{"compound": "Cu2ZnSnSe3S", "space_group": "Cm", "system": "free carriers (electrons)", "method": "r2SCAN with spin–orbit coupling", "remark": "The undoped crystal's own electrons and holes change the coefficient by 10 μV/K or more up to 10¹⁸ per cm³ at 300 K, up to 10¹⁹ at 600 K and up to 10¹⁹ at 900 K, and the second set's often at heavier doping and lower temperature too. Those values hang on the gap, and on giving electrons and holes the same relaxation time. r2SCAN usually makes a gap too narrow. HSE06 gives these bands a gap of 0.68 eV", "Seebeck coefficient at 600 K (doping 1e+18 per cm³) [μV/K]": -72, "Seebeck coefficient at 600 K (doping 1e+19 per cm³) [μV/K]": -118, "Seebeck coefficient at 600 K (doping 1e+20 per cm³) [μV/K]": -110}
{"compound": "amorphous aluminum zirconium niobium oxide (Al0.67Zr0.27Nb0.06O1.695)", "method": "r2SCAN+rVV10", "remark": "a learned potential made the glass", "density [g/cm³]": 4.09}
{"compound": "Na2PdCl4", "space_group": "P4/ncc", "method": "DFT (r2SCAN)", "remark": "without LO-TO splitting", "highest zone-center phonon [cm⁻¹]": 322}
{"compound": "CaSbF5", "space_group": "Pbcm", "method": "diffusion Monte Carlo on cohesion (with LDA's fixed nodes, against r2SCAN)", "correction by diffusion Monte Carlo to the cohesive energy [eV per atom]": -0.02}
{"compound": "Sr2Pd6SnB", "space_group": "R-3m", "method": "DFT (r2SCAN)", "bulk modulus [GPa]": 97}
{"compound": "amorphous Hf2Si2O5N2", "system": "F on O's site", "method": "hybrid DFT (HSE06)", "remark": "this method failed its lab check in oxides; a learned potential made the glass; the carrier often lies away from the defect", "standard deviation over sites of the transition level above valence band (+1/0) [eV]": 0.27}
{"compound": "YbGa5", "space_group": "I4/mmm", "method": "r2SCAN with spin–orbit coupling", "remark": "The undoped crystal's own electrons and holes change the coefficient by 10 μV/K or more up to 10²¹ per cm³ at 300 K, up to 10²¹ at 600 K and up to 10²¹ at 900 K, and the second set's often at heavier doping and lower temperature too. Those values, of which some even have their sign reversed, hang on the overlap, and on giving electrons and holes the same relaxation time. r2SCAN can close a real gap", "undoped carriers of each sign (300 K) [per cm³]": 3.3e+21, "undoped carriers of each sign (600 K) [per cm³]": 3.4e+21, "undoped carriers of each sign (900 K) [per cm³]": 3.7e+21}
{"compound": "CaSn(BO3)2", "space_group": "R-3", "system": "mobile holes (h⁺)", "method": "r2SCAN with spin–orbit coupling", "highest power factor over relaxation time (300 K) [×10¹⁰ W/(m K² s)]": 25, "highest power factor over relaxation time (600 K) [×10¹⁰ W/(m K² s)]": 38, "highest power factor over relaxation time (900 K) [×10¹⁰ W/(m K² s)]": 42}